First-principles data

formula  space group  method  result
CdBeTe2  Pmn21  r2SCAN+rVV10 shifted to the HSE06 gap  refractive index n along [100] at λ = 589 nm 2.84; index of refraction for b-polarized light (589 nm) 2.99; refractive index n in the crystallographic c direction at λ = 589 nm 2.88
KCoZrS₃  P2₁/m  r2SCAN shifted to the HSE06 gap  RI at 589 nm (vibration direction 25° from a) 2.44; principal index of refraction at λ = 589 nm with vibration direction 47° from c 3.04; index of refraction for b-polarized light (589 nm) 3.13
RaSc₂F₈  C2  r2SCAN shifted to the HSE06 gap  principal index of refraction at λ = 589 nm with vibration direction 22° from c 1.50; index of refraction for b-polarized light (589 nm) 1.51; RI at 589 nm (vibration direction 13° from a) 1.52
C₈H₁₄Br₂N₂O₂  P2₁/c  r2SCAN+rVV10 shifted to the HSE06 gap  index of refraction for b-polarized light (589 nm) 1.61; principal index of refraction at λ = 589 nm with vibration direction 37° from c 1.65; RI at 589 nm (vibration direction 19° from a) 1.79